{"formula": "In3GaSn", "sg": "P21/m, #11", "case": "wavelength: 633, thickness: 10", "xc": "r²SCAN", "b* (yellowness/blueness)": 0.00, "CIELAB chroma C*_ab": 1, "solar absorptance α_s (flat surface) [%]": 13, "visible light transmission (VLT) at 10 nm film thickness [%]": 14, "width of the spectral range with hyperbolic behavior [eV]": 0.00, "reflectivity difference ΔR between polarisations at λ = 633 nm [points]": 3}
{"formula": "Pa14Ni8Cu42Al", "sg": "P-6, #174", "case": "wavelength: 633, thickness: 10", "xc": "r²SCAN", "b* (yellowness/blueness)": 0.00, "CIELAB chroma C*_ab": 1, "solar absorptance α_s (flat surface) [%]": 43, "visible light transmission (VLT) at 10 nm film thickness [%]": 23, "width of the spectral range with hyperbolic behavior [eV]": 0.00, "reflectivity difference ΔR between polarisations at λ = 633 nm [points]": 1}
{"formula": "LuPtZn", "sg": "Pnma, #62", "case": "wavelength: 633, thickness: 10", "xc": "PBEsol", "b* (yellowness/blueness)": 4, "CIELAB chroma C*_ab": 4, "solar absorptance α_s (flat surface) [%]": 39, "visible light transmission (VLT) at 10 nm film thickness [%]": 28, "width of the spectral range with hyperbolic behavior [eV]": 0.00, "reflectivity difference ΔR between polarisations at λ = 633 nm [points]": 26}
{"formula": "NaRe2O6", "sg": "Fm-3m, #225", "case": "wavelength: 633, thickness: 10", "xc": "r²SCAN", "b* (yellowness/blueness)": 80, "CIELAB chroma C*_ab": 82, "solar absorptance α_s (flat surface) [%]": 20, "luminous transmittance T_lum at a film thickness of 10 nm [%]": 92, "width of the spectral range with hyperbolic behavior [eV]": 0.00}